First-principles data

According to r2SCAN, a neutral O vacancy in Ca2TiO4 [Pnma] (site 8d at 0.16 0.54 0.28, O-rich) has a formation energy of 6.53 eV.
According to LDA, a neutral Zn-on-Cd antisite (site 1 of 2) in Cd3ZnS2Se2 [Cmm2] (32-atom cell, from the pure elements) has a formation energy of -0.33 eV.
At the LDA level, a neutral Bi vacancy defect in Ca₂BiO₄ [No. 227] (supercell size: 56 atoms, reference: pure elements) (remark: doubtful: it includes the strain energy of another functional's geometry) shows a formation energy of 6.20 eV.
According to r2SCAN, a neutral Mn vacancy defect in Sc₃Mn₃Al₇Si₅ [No. 194] (Mn-rich growth conditions) has a formation energy of 2.37 eV.
According to PBEsol, a neutral Hf vacancy defect in B33 HfPt [No. 63] (24-atom cell, Hf-rich growth conditions) has a formation energy of 3.95 eV.
According to r2SCAN, a neutral F vacancy defect (site 1 of 3) in PtInF₆ [No. 2] (supercell size: 32 atoms, reference: pure elements) has a formation energy of 2.65 eV.
At the HSE06 level, a neutral Ta-on-Ge antisite (next to 1 Ge, 3 Hf and 5 Ta) in Hf2Ta3Ge4 [P21/c] (36-atom cell, from the pure elements) (remark: doubtful: it includes the strain energy of another functional's geometry) shows a formation energy of 3.41 eV.
According to r2SCAN, a neutral Ca vacancy defect in orthorhombic Ca₂Ge (4c position, (x, y, z) = (0.15, 0.25, 0.58), calcium-rich environment) has a formation energy of 2.31 eV.
According to PBEsol, a neutral Te vacancy in MgPd7Te2 [I4/mmm] (30-atom cell, from the pure elements) has a formation energy of 2.85 eV.
At the r2SCAN level, a neutral Ge vacancy defect in CaRhGeSi₂ [No. 107] (supercell size: 25 atoms, reference: pure elements) shows a formation energy of 1.71 eV.
According to PBEsol, a neutral Rb vacancy defect in RbPb₂Br₅ [No. 140] (supercell size: 32 atoms, reference: pure elements) has a formation energy of 4.60 eV.
At the r2SCAN+rVV10 level, a neutral B vacancy defect in r-BS (B-rich growth conditions) shows a formation energy of 2.51 eV.
At the N12 level, neutral O in an interstitial position in Hf₃SnSe₈ [No. 10] (supercell size: 24 atoms, reference: pure elements) (remark: doubtful: it includes the strain energy of another functional's geometry) shows a formation energy of -1.92 eV.
According to PET-OMat-S (machine-learned potential), a neutral Y vacancy defect (next to 12 Fe, 3 Nb and 1 Y) in Y₃NbFe₈ [No. 8] (supercell size: 36 atoms, reference: pure elements) has a formation energy of 2.11 eV.
At the r2SCAN level, a neutral C vacancy in HfTa3C4 [Pm-3m] (site 1b at 0.5 0.5 0.5, C-rich) shows a formation energy of 0.58 eV.
At the HSE06 level, a neutral Ti vacancy defect in TiW₇ [No. 123] (32-atom cell, Ti-rich growth conditions) (remark: doubtful: it includes the strain energy of another functional's geometry) shows a formation energy of 5.09 eV.